Computed values

With PBEsol+DMFT, we obtain for AlGeRu4Zn2 (space group P4/mmm, #123) an electronic heat capacity coefficient γ of 23.728 mJ/(mol K²). With DFT-r2SCAN, we obtain for BiFO4W (space group C2/m, #12) a vibrational entropy (50 K) of 32.2 J/(mol K), a vibrational entropy (100 K) of 76.3 J/(mol K), a vibrational entropy (200 K) of 147.0 J/(mol K), a vibrational entropy (298 K) of 198.8 J/(mol K), a vibrational entropy (600 K) of 304.5 J/(mol K) and a vibrational entropy (1000 K) of 389.2 J/(mol K). Calculations on Ba2IrCu (space group Amm2) with DFT-r2SCAN yield an energy above hull of 68 meV/atom, a cohesive energy of 3.90 eV/atom, a states at Fermi level of 0.24 per eV per atom, an unenhanced Sommerfeld coefficient of 2.28 mJ/(mol K²), a density of 7.42 g/cm³ and a formation energy with spin-orbit coupling of -0.110 eV/atom. With r2SCAN+rVV10, harmonic, we obtain for Cu2HgSSnTe3 (space group Cm, #8) a top of the phonon spectrum by r2SCAN of 302 cm⁻¹, a vibrational entropy at 298 K by r2SCAN of 343.2 J/(mol K), a most imaginary phonon (negative, or 0 if there is none) by r2SCAN of 0 cm⁻¹, a root-mean-square displacement of Te along one axis at 0 K by r2SCAN of 0.0404 Å, a mean frequency of Te's vibrations by r2SCAN of 114 cm⁻¹ and a mean force constant of Te by r2SCAN of 117 N/m. With PBEsol+DMFT, we obtain for B2MoW2 (space group P4/mbm, #127) an electronic heat capacity coefficient γ of 4.870 mJ/(mol K²). Calculations on BiMg8Sn4 (space group Pm-3m, #221) with DFT-r2SCAN yield an energy above hull of 129 meV/atom, a cohesive energy of 2.36 eV/atom, a states at Fermi level of 0.26 per eV per atom, an unenhanced Sommerfeld coefficient of 8.1 mJ/(mol K²), a density of 4.31 g/cm³ and a formation energy with spin-orbit coupling of -0.127 eV/atom. Calculations on NiPt2Zr (space group P4/mmm, #123) with PBEsol+DMFT yield an electronic heat capacity coefficient γ of 2.820 mJ/(mol K²). With DFT-r2SCAN, we obtain for Ag7Au (space group Fm-3m, #225) an energy above hull of 1 meV/atom, a cohesive energy of 2.97 eV/atom, a states at Fermi level of 0.24 per eV per atom, an unenhanced Sommerfeld coefficient of 4.64 mJ/(mol K²), a density of 11.42 g/cm³ and a formation energy with spin-orbit coupling of -0.031 eV/atom.